Computed values

| crystal | symmetry | system | functional | remark | result |
|---|---|---|---|---|---|
| orthorhombic Bi3SnGaZn | Imm2 | +4.5% shear deformation between [001] and [100] | GGA-PBEsol | - | density of states within about 0.2 eV of the Fermi level 0.151 states/eV per atom; energy relative to the unstrained cell 4.723 meV/atom; shear stress 1.003 GPa |
| triclinic C22H32Na2O16 | P-1 | - | r2SCAN+rVV10 | - | elastic constant (C45) 3.5 GPa; elastic constant (C46) 4.4 GPa; elastic constant (C56) 1.1 GPa |
| hexagonal ZnCd5 | P-6m2 | - | LDA | - | volume 18.6 Å³/atom |
| trigonal InZn2CuO4(11-20) | P-3m1 | - | r²SCAN | - | surface energy 1.13 J/m2 |
| Cr3Al2B2 | Cmmm | - | r²SCAN | - | largest atomic moment 3.17 μB; magnetisation 0.00 T; size of the spin polarisation at Fermi level 0.00 %; lead of parallel spins over the best other order -68 meV per magnetic atom |
| powellite (MoCaO4) | - | under biaxial strain of +3% in the (110) plane, other dimensions fixed | LDA | - | energy relative to the unstrained cell 13.48 meV/atom; mean in-plane stress, positive in tension 5.417 GPa |
| monoclinic Al2Ba2Sb3 | C2/m | - | r2SCAN+rVV10 | - | plasma frequency 1.79 eV; rms Fermi velocity 4.03 ×10⁵ m/s; resistivity times mean free path 72.2 ×10⁻¹⁶ Ω m²; lowest plasma frequency 0.79 eV; highest plasma frequency 2.79 eV; resistivity times mean free path along best axis 33.6 ×10⁻¹⁶ Ω m² |
| rhodochrosite (MnCO3) | R-3c | (01-12) facet, top layer a half layer of CO, then O, from the bulk band edges | HSE06 | - | surface electron affinity 2.39 eV |
| alpha-CaF2 | - | sodium–fluorine complex (Na(Ca)–F(i)) | HSE06 | - | net spin moment (charge +1) 1 μB; net spin moment (charge 0) 0 μB; net spin moment (charge -1) 1 μB; net spin moment (charge -2) 0 μB |
| triclinic (C4H6O4)(CH4N2S)2 | P-1 | - | r2SCAN+rVV10 | - | mean Bader basin volume (C) 6.9 Å³; mean Bader basin volume (H) 4.4 Å³; mean Bader basin volume (O) 15.5 Å³; mean Bader basin volume (N) 16.4 Å³; mean Bader basin volume (S) 30.8 Å³ |
| hexagonal PdNiSi(10-10) | P-62m | top layer Pd, then Si | r²SCAN | - | outer atoms move out from slab middle (Pd) -0.15 Å |
| tetragonal Mg2SrBaF8 | I-4 | CB electrons | r2SCAN + SOC | - | Seebeck coefficient at 600 K (doping 1e+18 per cm³) -503 μV/K; Seebeck coefficient at 600 K (doping 1e+19 per cm³) -307 μV/K; Seebeck coefficient at 600 K (doping 1e+20 per cm³) -130 μV/K |
| orthorhombic Nb5Hf | Cmmm | - | r²SCAN | - | states at Fermi level with spin-orbit coupling 1.35 per eV per atom; cohesive energy with spin-orbit coupling 6.26 eV/atom |
| TbMnO3 | Pnma | - | HSEsol | the highest of several in any direction | LO phonon at Γ 755 cm⁻¹ |
| CuSbF6 | Fm-3m | electrons | r2SCAN + SOC | The undoped crystal's own electrons and holes change the coefficient by 10 μV/K or more up to 10²⁰ per cm³ at 300 K, up to 10²⁰ at 600 K and up to 10²⁰ at 900 K, and the second set's often at heavier doping and lower temperature too. Those values hang on the overlap, and on giving electrons and holes the same relaxation time. r2SCAN can close a real gap. HSE06 gives these bands a gap of 0.42 eV | Seebeck coefficient at 600 K (doping 1e+18 per cm³) -30 μV/K; Seebeck coefficient at 600 K (doping 1e+19 per cm³) -30 μV/K; Seebeck coefficient at 600 K (doping 1e+20 per cm³) -34 μV/K; Seebeck coefficient at 600 K (doping 1e+21 per cm³) -34 μV/K |
| tetragonal In2Pd2Ca | P4/nmm | - | r²SCAN | - | mean Bader charge (Ca) 1.47 e; mean Bader charge (Pd) -0.98 e; mean Bader charge (In) 0.24 e |
| monoclinic C32H30Cl2N6Pd | C2 | - | r2SCAN+rVV10 | - | field gradient Vzz (Cl) 13.1 ×10²¹ V/m²; field gradient's asymmetry (Cl) 0.14; quadrupole coupling size (Cl) 26.0 MHz; highest NQR line (Cl) 13.0 MHz |
| D022 Al3Nb | I4/mmm | cadmium atom occupying an aluminum lattice site (Cd(Al)) (site 2 of 2), sublattice concentration 1/27 | GGA-PBEsol | - | substitution energy 1.05 eV |
| La6As4P | Cmcm | - | r2SCAN+rVV10 | - | states at the Fermi level 0.41 per eV per atom |
| Lu2GeO2 | I4/mmm | - | MACE-MPA-0 (machine-learned potential) | - | lowest optical phonon at the zone centre (negative if imaginary) 40.84 cm⁻¹ |
| orthorhombic Al5PBi2Sb2 | Imm2 | - | mTASK | - | hole mass (harmonic mean over directions) 0.217 m_e |
| HfMoTe2S2 | P3m1 | - | r²SCAN | - | volume 25.8 Å³/atom |
| Tl2Cr2GeTe6 | C2/m | - | r2SCAN+rVV10 | - | nearest neighbours (Cr–Te) 2.73 Å; nearest neighbours (Ge–Te) 2.85 Å; nearest neighbours (Tl–Te) 3.27 Å |
| SrPtZn2 | R3m | - | r²SCAN | - | states at the Fermi level 0.47 per eV per atom |
| orthorhombic Ag5Sr6 | Immm | - | r²SCAN | - | mean Bader basin volume (Sr) 23.7 Å³; mean Bader basin volume (Ag) 42.7 Å³ |
| BaLaMgSbO6 | F-43m | - | r²SCAN | - | energy above hull 50 meV/atom; cohesive energy 5.53 eV/atom; density 6.63 g/cm³; formation energy with spin-orbit coupling -2.794 eV/atom |
| ZnPt3O6 | Cmmm | - | HSE06, of the electrons alone, at long wavelengths | - | birefringence 0.418; refractive index 2.804 |
| orthorhombic CuSe3Br | Pmna | - | r2SCAN shifted to the HSE06 gap | - | refractive index at long wavelengths 2.58; electronic permittivity 6.68; refractive index at 589 nm 2.94; birefringence at long wavelengths 0.491; birefringence at 589 nm 0.692; onset of direct absorption at 1 per μm 2.39 eV |
| orthorhombic Pt4NiFe | Cmmm | - | r²SCAN | - | volume 14.1 Å³/atom |
| cubic Y4PS3 | Pm-3m | - | r²SCAN | - | volume 21.5 Å³/atom |
| Pd4Sn3 | I4/mmm | - | r²SCAN | - | states at the Fermi level per eV per atom of its element (Pd 4d) 0.22; states at the Fermi level per eV per atom of its element (Sn 5s) 0.12; states at the Fermi level per eV per atom of its element (Sn 5p) 0.30 |
| rhombohedral Cr2Tl3O8 | R-3m | - | r2SCAN+rVV10 | - | energy of formation -1.52 eV/atom |